DFT results

Calculations on Nb5WC3 (P3m1) with r2SCAN+SOC yield a unit cell volume (9 atoms) of 124.3 Å³.

Calculations on Bi2Te2Se (P21/m) with MACE-MPA-0+D3(BJ) (machine-learned potential) yield a unit cell volume (10 atoms) of 323.4 Å³.

Calculations on SrAuAl6 (P4/mmm) with r2SCAN yield a unit cell volume of 163.3 Å³, a number of formula units Z of 1 and a volume per atom of 20.41 Å³.

With r2SCANh, we obtain for spinel ZnIn2O4 (Fd-3m) a unit cell volume of 704.5 Å³ and a number of formula units Z of 8.

Calculations on Ir2MoO7 (P-1) with r2SCAN+rVV10 yield a unit cell volume (Z = 2) of 216.6 Å³.

With PET-OMat-S (machine-learned potential), we obtain for TiCo2Be (Fm-3m) a unit cell volume of 174.1 Å³, a number of formula units Z of 4 and a volume per atom of 10.88 Å³.

With r2SCAN, we obtain for Pt2CuAl (Fm-3m) a unit cell volume (16 atoms) of 220.4 Å³.

Calculations on SrMgPdGe2 (I-4m2) with HSE06 yield a unit cell volume (Z = 2) of 208.3 Å³ and a volume per atom of 20.83 Å³.

With r2SCAN+SOC, we obtain for KNaLiVTe4 (I-4) a unit cell volume of 553.4 Å³, a number of atoms in the cell of 16 and a volume per atom of 34.59 Å³.

With optB88-vdW, we obtain for L12 VPd3 (remark: not the ground state) a unit cell volume (Z = 1) of 58.94 Å³ and a volume per atom of 14.73 Å³.

With rev-vdW-DF2, we obtain for NbZrSTe3 (P3m1) a unit cell volume of 161.8 Å³, a number of formula units Z of 1 and a volume per atom of 26.96 Å³.

With r2SCAN+rVV10, we obtain for Sc3SbTe2 (Immm) a unit cell volume (Z = 2) of 302.3 Å³.